Calculated properties

Within DFT (r2SCAN), a (3 1 0) slab of cubic spinel CuIn₅S₈ (remark: perhaps lowered by a distortion) is found to have a specific surface energy of 0.46 J/m².